{"compound": "tetragonal BaPtCm2O5", "space_group": "#127", "method": "r2SCAN", "avg. Bader charge (Ba) [e]": 1.55, "avg. Bader charge (Pt) [e]": 0.70, "⟨q_Bader⟩(Cm) [e]": 2.06, "avg. Bader charge (O) [e]": -1.27}
{"compound": "Y2HfRh3", "space_group": "P-3m1", "method": "r2SCAN", "avg. Bader charge (Y) [e]": 1.62, "avg. Bader charge (Hf) [e]": 1.58, "avg. Bader charge (Rh) [e]": -1.61}
{"compound": "rhombohedral CaLa2Ni2Pt7", "space_group": "#166", "method": "r2SCAN", "avg. Bader charge (Ca) [e]": 1.46, "avg. Bader charge (La) [e]": 1.58, "avg. Bader charge (Ni) [e]": 0.20, "avg. Bader charge (Pt) [e]": -0.72}
{"compound": "orthorhombic Sr2Si5N8", "space_group": "#31", "method": "r2SCAN", "avg. Bader charge (Sr) [e]": 1.55, "avg. Bader charge (Si) [e]": 3.19, "avg. Bader charge (N) [e]": -2.38}
{"compound": "BiZrS2", "space_group": "R-3m", "method": "r2SCAN", "avg. Bader charge (Bi) [e]": 0.40, "avg. Bader charge (Zr) [e]": 1.99, "avg. Bader charge (S) [e]": -1.20}
{"compound": "hexagonal Sc3Zn", "space_group": "#194", "method": "r2SCAN", "avg. Bader charge (Sc) [e]": 0.97, "avg. Bader charge (Zn) [e]": -2.42}
{"compound": "BaPbZn2F8", "space_group": "I-4", "method": "r2SCAN", "avg. Bader charge (Ba) [e]": 1.74, "avg. Bader charge (Pb) [e]": 1.65, "avg. Bader charge (Zn) [e]": 1.48, "avg. Bader charge (F) [e]": -0.79}
{"compound": "orthorhombic BaAg4Se3", "space_group": "#63", "method": "r2SCAN", "avg. Bader charge (Ag) [e]": 0.25, "avg. Bader charge (Ba) [e]": 1.49, "avg. Bader charge (Se) [e]": -0.83}
{"compound": "orthorhombic Ag3ZnGa2", "space_group": "#59", "method": "r2SCAN", "avg. Bader charge (Ag) [e]": -0.17, "avg. Bader charge (Zn) [e]": 0.23, "avg. Bader charge (Ga) [e]": 0.14}
{"compound": "hexagonal Cu2InGa2", "space_group": "#194", "method": "r2SCAN", "avg. Bader charge (Cu) [e]": -0.41, "avg. Bader charge (In) [e]": 0.45, "avg. Bader charge (Ga) [e]": 0.18}
{"compound": "LiCu6Al6", "space_group": "Immm", "method": "r2SCAN", "avg. Bader charge (Li) [e]": 0.88, "avg. Bader charge (Cu) [e]": -1.23, "avg. Bader charge (Al) [e]": 1.08}
{"compound": "orthorhombic LaYPd3", "space_group": "#63", "method": "r2SCAN", "avg. Bader charge (La) [e]": 1.60, "avg. Bader charge (Y) [e]": 1.68, "avg. Bader charge (Pd) [e]": -1.10}
{"compound": "tetragonal Sr2NiIr3Ge4", "space_group": "#115", "method": "r2SCAN", "avg. Bader charge (Sr) [e]": 1.40, "avg. Bader charge (Ni) [e]": -0.11, "avg. Bader charge (Ir) [e]": -1.16, "avg. Bader charge (Ge) [e]": 0.19}
{"compound": "CoCu7", "space_group": "Fm-3m", "method": "r2SCAN", "avg. Bader charge (Co) [e]": 0.17, "avg. Bader charge (Cu) [e]": -0.02}
{"compound": "cubic Rb3SeF", "space_group": "#221", "method": "r2SCAN+rVV10", "avg. Bader charge (Rb) [e]": 0.81, "avg. Bader charge (Se) [e]": -1.54, "avg. Bader charge (F) [e]": -0.88}
{"compound": "tetragonal Pa2GeAs3", "space_group": "#115", "method": "r2SCAN", "avg. Bader charge (Pa) [e]": 1.78, "avg. Bader charge (Ge) [e]": -0.35, "avg. Bader charge (As) [e]": -1.07}